When a F-for-Te substitution in tetragonal SnMgCu₂Te₄ [I4̄2m] is calculated with r²SCAN+rVV10 with HSE06 band edges (remark: further charges may be stable), the ZPL energy for electron capture by the +1 charge state is 0.52 eV, the Franck-Condon shift d_FC for capture of an electron by a center of charge +1 is 0.45 eV, the mean phonon energy E_ph for capture of an electron by the +1 charge state is 16 meV, the lower limit of the Huang-Rhys parameter for electron capture at q = +1 is 29.2 and the classical barrier for nonradiative electron capture in the +1 charge state is 0.00 eV. We ran HSE06 on a Zr-for-Y substitution in X2-yttrium oxyorthosilicate (crystallographic site 8f, atomic coordinates (0.14, 0.12, 0.84)) and found that its zero-phonon line for hole capture in charge state 0 is 5.43 eV, its relaxation energy for hole capture in charge state 0 is 1.23 eV, its mean energy of the phonons coupled to hole capture by a centre of charge 0 is 72 meV, its Huang–Rhys factor S (lower bound, hole capture, q = 0) is 17.1, its ΔE_b (classical, nonradiative hole capture, q = 0) is 3.57 eV and its luminescence peak if a centre of charge 0 captures a hole radiatively is 4.20 eV.